Formula, Symmetry, Case, Method, Remark, Result
rhombohedral Ti2Ir3In2, "R-3m, #166", -, r2SCAN, -, bulk modulus 172 GPa
orthorhombic V2MoO8, "Cmm2, #35", hole-type charge carriers, r2SCAN + spin-orbit coupling, "The undoped crystal's own electrons and holes change the coefficient by 10 μV/K or more up to 10¹⁸ per cm³ at 900 K, and the second set's often at heavier doping and lower temperature too. Those values hang on the gap, and on giving electrons and holes the same relaxation time. r2SCAN usually makes a gap too narrow. HSE06 gives these bands a gap of 2.12 eV", Seebeck coefficient at 600 K (doping 1e+18 per cm³) 735 μV/K; Seebeck coefficient at 600 K (doping 1e+19 per cm³) 536 μV/K; Seebeck coefficient at 600 K (doping 1e+20 per cm³) 338 μV/K; Seebeck coefficient at 600 K (doping 1e+21 per cm³) 144 μV/K
orthorhombic LaGaSe2, "Pmn21, #31", -, LDA, -, calculated band gap 1.59 eV
a-La0.74Al0.2Zr0.06O1.53, -, -, r2SCAN+rVV10, a learned potential made the glass; this method failed its lab check; its conductivities tend to be low, Allen-Feldman thermal conductivity at 300 K 0.742 W/(m K); thermal diffusivity at 300 K 0.344 mm²/s